Simulation summary

Task: estimate the r2SCAN result for PtTiZr [Imma, #74].
Answer: ΔE_f -0.85 eV/atom

Q: What does r2SCAN+rVV10 give for LaRhBi2 [C2/c]?
A: The ΔE_f is -0.70 eV/atom.

Q: What does r2SCAN+rVV10 give for ZrRb4Te4 [P4_2/nmc, #137]?
A: The ΔE_f is -1.23 eV/atom.

Q: What does rVV10 give for CuC2N2S2 [P-1, #2]?
A: The ΔE_f is 0.15 eV/atom.

Q: What does PBEsol give for potassium metaborate [R-3c, #167]?
A: The ΔE_f is -2.34 eV/atom.
Experiment gives KBO2 (R-3c) a formation enthalpy of -981.6 kJ/mol (298.15 K).

Task: estimate the r2SCAN result for GaIrRuTa [I-4m2, #119].
Answer: ΔE_f -0.61 eV/atom

Q: What does r2SCAN give for Rh6CaSiAs3 [P-6m2, #187]?
A: The ΔE_f is -0.82 eV/atom.

Task: estimate the r2SCAN+U result for Ni3Sb4O6F6 [I-43m].
Answer: ΔE_f -1.90 eV/atom

Q: What does TM give for ordered Sr5N2Se0.5S1.5 [P1, #1] (remark: doubtful: it includes the strain energy of another functional's geometry)?
A: The ΔE_f is -1.25 eV/atom.

Q: What does BLYP give for BiCuCa [P6_3/mmc, #194] (remark: doubtful: it includes the strain energy of another functional's geometry)?
A: The ΔE_f is -0.49 eV/atom.

Task: estimate the PBEsol result for Al2InPdBa [I4mm, #107].
Answer: ΔE_f -0.51 eV/atom

Q: What does HSE06 give for GaCuPd2 [P4/mmm, #123]?
A: The ΔE_f is -0.63 eV/atom.

Q: What does r2SCAN give for IrCo2 [P6/mmm, #191]?
A: The ΔE_f is 0.04 eV/atom.

Q: What does r2SCAN give for VNi3Se4 [P-43m, #215]?
A: The ΔE_f is -0.53 eV/atom.

Task: estimate the LDA result for BiIn2AgSe2 [I-4m2, #119] (remark: doubtful: it includes the strain energy of another functional's geometry).
Answer: ΔE_f -0.15 eV/atom

Task: estimate the r2SCAN result for RbCa(CO3)F [P-6m2].
Answer: ΔE_f -2.60 eV/atom